Simulation summary

At the r2SCAN+rVV10 with HSE06 band edges level, zinc-site lithium in cubic ordered Mg$_{0.75}$Zn$_{0.25}$Te [No. 215] (remark: further charges may be stable) shows a transition level above valence band (0/-1) of 0.48 eV and a transition level below conduction band (0/-1) of 2.34 eV.
According to r2SCAN meta-GGA, monoclinic AuLa$_{2}$Pd [No. 11] has a bulk modulus of 70 GPa.
According to r2SCAN meta-GGA, orthorhombic Cu$_{5}$Mg$_{13}$Y$_{5}$(010) [No. 63] (terminated by 2 Mg over 2 Mg and 2 Mg) has a work function of 3.4 eV.
At the r2SCAN meta-GGA level, tetragonal PtRh$_{2}$Zr [No. 123] shows an elastic constant (C11) of 370 GPa, an elastic constant (C12) of 171 GPa, an elastic constant (C13) of 172 GPa, an elastic constant (C33) of 360 GPa, an elastic constant (C44) of 155 GPa and an elastic constant (C66) of 155 GPa.
At the r2SCAN meta-GGA level, tetragonal Na$_{4}$OPd$_{2}$(101) [No. 129] shows a surface energy of 0.5 J/m².
At the r2SCAN meta-GGA level, monoclinic LaNb$_{2}$O$_{6}$(20$\bar{1}$) [No. 12] shows a surface energy of 0.6 J/m².
According to r2SCAN with HSE06 band edges, sulfur-site fluorine in rhombohedral ordered ZnSe$_{0.8}$S$_{0.2}$ [No. 160] (in the growth that favours it most) has a formation energy with Fermi level at valence band top (charge +1) of -0.34 eV and a formation energy with Fermi level at valence band top (charge -1) of 3.51 eV.
At the r2SCAN meta-GGA level, monoclinic Au$_{2}$RhSr$_{5}$ [No. 15] shows a mean Bader charge (Sr) of 1.19 e, a mean Bader charge (Rh) of -2.14 e and a mean Bader charge (Au) of -1.92 e.
According to r2SCAN+rVV10, monoclinic Cd$_{3}$P$_{4}$Rb$_{2}$Sn [No. 8] has a mean Bader basin volume (Rb) of 28.0 Å³, a mean Bader basin volume (Cd) of 21.7 Å³, a mean Bader basin volume (Sn) of 23.1 Å³ and a mean Bader basin volume (P) of 30.9 Å³.
According to r2SCAN+rVV10, Cs2Ba2US6 [C2/m] has a highest phonon frequency of 339 cm-1, a mean phonon frequency of 147 cm-1, a Debye temperature of the mean phonon frequency of 281 K, a widest phonon gap of 27 cm-1, a zero point energy of 27.3 meV/atom and an isochoric specific heat at 298 K of 0.268 J/(g K).
At the r2SCAN+rVV10 level, orthorhombic LaOSe [No. 64] shows a density of 6.24 g/cm³, an energy above competing phases of 25 meV/atom and a cohesive energy of 6.13 eV/atom.
According to r2SCAN+rVV10, FrPaAs2 [R-3m] has a calculated least direct gap of 1.32 eV, a calculated band gap with spin-orbit coupling of 1.16 eV and a calculated least direct gap with spin-orbit coupling of 1.20 eV.
At the GGA-PBEsol level, titanium-site iron in LiNbO3-type zinc metatitanate [No. 161] (1 in 8) shows a net spin moment of the cell of 4.001 μB and a largest spin moment on one atom of 3.110 μB.
At the HSEsol level, rhombohedral Li$_{4}$RaSb$_{2}$ [No. 166] shows a calculated smallest direct gap of 1.516 eV, a hole mass (harmonic mean over directions) of 0.339 m_e, a shear modulus (Hill average) of 24.47 GPa, a Young's modulus (Hill average) of 58.23 GPa, an elastic constant C11 of 72.20 GPa and an elastic constant C12 of 13.15 GPa.
According to r2SCAN+rVV10, triclinic C$_{11}$H$_{9}$CuN$_{2}$O$_{6}$P [No. 2] has an elastic constant (C24) of 6.3 GPa, an elastic constant (C25) of -1.5 GPa, an elastic constant (C26) of -10.0 GPa, an elastic constant (C34) of 18.3 GPa, an elastic constant (C35) of -0.4 GPa and an elastic constant (C36) of -3.6 GPa.
According to HSE06 hybrid DFT, orthorhombic LaN$_{2}$Ti [No. 59] has a calculated band gap of 0.0 eV.